DFT results

compound; space group; case; measured; functional; remark; result
HfZrV2Si2Ge2; #25; SL with (m, n) = (1, 1); -; PBEsol; -; average volume per atom 16 Å3/atom
KAgF4; #140; -; -; DD-r2SCANH with spin-orbit coupling; -; smallest vertical gap relative to the band gap Eg, both from DD-r2SCANH 0.16 eV
Tl; P63/mmc; -; -; AM05; without LO-TO splitting; highest phonon wavenumber at q = 0 (without LO–TO splitting) 86 cm⁻¹
LiOH; P4/nmm; -; density = 1.45 g/cm³ (tetragonal); rev-vdW-DF2; -; "calculated density 1.47 g/cm3; energy relative to competing phases -64 meV per atom"
NaNCO; #160; under uniaxial strain of +2.4% in the [0001] direction; -; LDA; -; static dielectric constant κ 4
Mg2In2Te5; #164; -; -; derived from G0W0@r2SCAN; -; distance of the one-shot GW band gap from 1.7 eV 0.36 eV
BiTeI; P3m1; -; BiTeI (P-3m1): band gap = 0.38 eV; evGW0 from PBE; -; smallest direct gap from eigenvalue self-consistent GW0 1.83 eV
ordered PbTe0.5S0.5; #123; -; -; PBEsol; -; "calculated density 8.020 g/cm3; mean nearest-neighbor separation 3.095 Å; average distance between Te and its 6 nearest neighbours 3.097 Å; average distance between S and its 6 nearest neighbours 3.097 Å"
PtCuBe2; #139; -; -; r2SCAN with the coupling to phonons; -; linear specific heat coefficient at the r2SCAN level 4.45 mJ/(mol K²)
CaCu2Si2; #139; lattice parameters set to SrCu2Si2 values; -; LDA; -; electronic DOS in a window of about ±0.2 eV centered on the Fermi energy 0.307 states/eV per atom
Ba13Sn8Si6As22; I-42m; -; -; r2SCAN+rVV10; -; "min. optical phonon freq. (Γ point) 16 cm⁻¹; highest optical phonon frequency for q → 0 including the nonanalytic term 412 cm⁻¹"
HfTi2Os3; #123; -; -; phonons alone in r2SCAN, at 300 K; -; r2SCAN electron mean free path at 300 K 58.3 nm